DFT results

## rubidium calcium bromide (Rb4CaBr6) (space group No. 167), (10-11) surface, Br termination above 2 Rb, from the bulk band edges
hybrid DFT (HSE06) results
CBM depth below vacuum: 0.91 eV